Q: What does PET-MAD-S 1.6 (machine-learned potential) give for ZrTiMoCu in F-43m?
A: The unit cell volume (Z = 4) is 261.0 Å³.